{"compound": "La2O2(SO4)", "space_group": "C2/c", "method": "the Bethe-Salpeter equation for an X-ray absorption spectrum (on r2SCAN's bands)", "remark": "at one of O's 3 sites", "σ_abs at the first O K-edge XAS peak (BSE) [Mb]": 2.38}